- HoOF [R-3m], (0001) surface, ending in F over Ho, from the bulk band edges: HSE06 (remark: 4f levels left out) surface EA 0.8 eV